Calculated properties

Cs2MgZn3F12 [R-3m]; r2SCAN; mean Bader basin volume (Cs) 36.9 Å³; mean Bader basin volume (Mg) 4.4 Å³; mean Bader basin volume (Zn) 7.5 Å³; mean Bader basin volume (F) 14.3 Å³
Pd2CuAgSn8 [I4/mmm]; PBEsol; bulk modulus 81 GPa
Cs2Cd4ZnSnSe8 [C2/c], temperature: 300; r2SCAN+rVV10; lattice thermal conductivity in its best direction at 300 K by the Boltzmann equation in r2SCAN 0.58 W/(m K); mean lattice thermal conductivity with one isotope of each element at 300 K by the Boltzmann equation in r2SCAN 0.49 W/(m K); share of the heat-carrying phonons' scattering that is by four-phonon collisions at 300 K by the Boltzmann equation in r2SCAN 19.9 %; free path beyond which half of the heat is carried at 300 K by the Boltzmann equation in r2SCAN 22.4 nm; lattice thermal conductivity along a at 300 K by the Boltzmann equation in r2SCAN 0.58 W/(m K); lattice thermal conductivity along b at 300 K by the Boltzmann equation in r2SCAN 0.55 W/(m K)
chalcopyrite zinc silicon diarsenide, at 2 GPa; PBEsol; volume 20.8 Å³/atom
NiPd3S4 [P42/m], at 600 K; r2SCAN; cubic forces at classical thermal displacements percent of harmonic 21; four phonon percent of heat carrying phonons scattering 19; tunnelling percent of conductivity 2
BaSr2Ge3O9 [P-1], at 600 K; r2SCAN; lattice thermal conductivity 1.0 W/(m K); isotopically pure lattice thermal conductivity 1.0 W/(m K); lattice thermal conductivity in 100 nm grains 0.95 W/(m K); lattice thermal diffusivity 0.42 mm²/s; isochoric heat capacity 2.47 MJ/(m³ K); heat capacity weighted anharmonic linewidth percent of frequency 6.0
Zr8Bi [I4/mmm]; r2SCAN; computed band gap 0.00 eV
Sr8P5F [I-4], negative charge carriers (e⁻); r2SCAN with spin–orbit coupling; Seebeck coefficient at 300 K (doping 1e+18 per cm³) -384 μV/K; Seebeck coefficient at 300 K (doping 1e+19 per cm³) -198 μV/K; Seebeck coefficient at 300 K (doping 1e+20 per cm³) -69 μV/K; Seebeck coefficient at 300 K (doping 1e+21 per cm³) -20 μV/K